Computed values

P substituting for Si at the C54-TiSi$_2$(111)/Si(001) interface, 1.12 × 10¹⁴ atoms per square centimeter by r2SCAN meta-GGA (remark: the reference site may not be converged; an idealized interface; this method failed its lab check) => energy change on moving the impurity from bulk silicon to the interface -1.09 eV, impurity segregation energy at the interface with respect to bulk TiSi$_2$ (C54) -0.30 eV, dopant redistribution energy from Si bulk into C54-TiSi$_2$ bulk -0.79 eV
substitutional Sn impurity (Al or Ga site) at the Al$_{0.25}$Ga$_{0.75}$N/GaN(0001) interface, 0.95 × 10¹⁴ atoms per square centimeter by r2SCAN meta-GGA => energy to transfer the dopant from the GaN interior to the interface 0.05 eV, energy to transfer the dopant from the Al$_{0.25}$Ga$_{0.75}$N interior to the interface -0.06 eV
In$_{0.5}$Al$_{0.5}$As/In$_{0.5}$Ga$_{0.5}$As(001) heterostructure with an interfacial As atom replaced by S, 1.44 × 10¹⁴ atoms per square centimeter by r2SCAN meta-GGA => energy to transfer the dopant from the In$_{0.5}$Ga$_{0.5}$As interior to the interface 0.02 eV, energy to transfer the dopant from the In$_{0.5}$Al$_{0.5}$As interior to the interface -0.06 eV, dopant energy in bulk In$_{0.5}$Al$_{0.5}$As relative to bulk In$_{0.5}$Ga$_{0.5}$As 0.08 eV
interstitial hydrogen atom at the interface of AlN grown on (0001)-oriented GaN, 2.85 × 10¹⁴ atoms per square centimeter by HSE06 hybrid DFT => energy to transfer the dopant from the AlN interior to the interface 0.00 eV, change in the band discontinuities ΔE$_v$ and ΔE$_c$ (AlN minus GaN) -0.17 eV
Ge_Si substitutional defect at the Si(111)-SiO$_2$ interface, graded-interface model, 1.95 × 10¹⁴ atoms per square centimeter by HSE06 hybrid DFT (remark: an idealized interface; this method failed its lab check) => energy change on moving the impurity from bulk silicon to the interface -0.03 eV, dopant-induced potential step at the SiO$_2$/Si interface (positive when SiO$_2$ bands rise relative to Si) -0.02 eV
La in place of Co at the interface of CoSi2(001) on Si0.5Ge0.5(001), 1.62×10¹⁴ per cm² by HSE06 hybrid DFT (remark: another sort of site lies lower; the contact is strongly strained; a lone dopant may differ; an idealized interface; the same calculation in r2SCAN failed its lab check) => energy to transfer the dopant from the CoSi$_2$ interior to the interface -2.56 eV
B-for-Si substitution at the abrupt interface of SiO$_2$ with (110)-oriented Si, 1.59 × 10¹⁴ atoms per square centimeter by HSE06 hybrid DFT (remark: a nearly equal site gives another shift; an idealized interface; this method failed its lab check) => energy change on moving the impurity from bulk silicon to the interface -0.05 eV
fluorine on an interstitial interface site of a NiGe(001) film on Ge(001), 1.03 × 10¹⁴ atoms per square centimeter by r2SCAN meta-GGA (remark: another sort of site lies lower; the contact is strongly strained; an idealized interface; this method failed its lab check) => energy change on moving the impurity from bulk germanium to the interface -1.62 eV, energy to transfer the dopant from the NiGe interior to the interface -2.63 eV, energy to move the dopant from the germanium interior to the NiGe interior 1.01 eV
(010)-oriented TiSi contact on (110)-oriented silicon, with nitrogen substituted for silicon at the interface, 1.59 × 10¹⁴ atoms per square centimeter by HSE06 hybrid DFT (remark: another sort of site lies lower; a nearly equal site gives another shift; the contact is strongly strained; an idealized interface; the same calculation in r2SCAN failed its lab check) => energy change on moving the impurity from bulk silicon to the interface -2.45 eV, energy to transfer the dopant from the TiSi interior to the interface -1.90 eV, energy to move the dopant from the silicon interior to the TiSi interior -0.55 eV
N in place of Si at the interface of Ti5Si3(10-11) on Si(001), 0.56×10¹⁴ per cm² by r2SCAN meta-GGA (remark: another sort of site lies lower; the contact is strongly strained; an idealized interface; this method failed its lab check) => energy change on moving the impurity from bulk silicon to the interface -4.66 eV, energy to transfer the dopant from the Ti$_5$Si$_3$ interior to the interface -3.54 eV
Bi_Si at the NiSi$_2$(110)/Si(110) interface, 0.8 × 10¹⁴ atoms per square centimeter by r2SCAN meta-GGA (remark: an idealized interface; this method failed its lab check) => energy change on moving the impurity from bulk silicon to the interface -0.51 eV, energy to transfer the dopant from the NiSi$_2$ interior to the interface -1.59 eV, change in n-type Schottky barrier height (doped − undoped) -0.06 eV